Calculated properties

## orthorhombic MoNb2Se16V4W (space group Amm2, no. 38)
r2SCAN+rVV10 results
remark: another spin order may be lower
total spin moment: 4.09 μB per formula unit

## rhombohedral HNi2 (space group R3m, no. 160)
r2SCAN results
net magnetisation: 0.00 μB per formula unit

## hexagonal B2Mn3Sc (space group P6/mmm, no. 191)
r2SCAN results
net magnetic moment: 6.15 μB/formula unit

## rhombohedral ErLuTe2 (space group R-3m, no. 166)
PBEsol results
remark: 4f moments left out
net magnetic moment: 0.00 μB per formula unit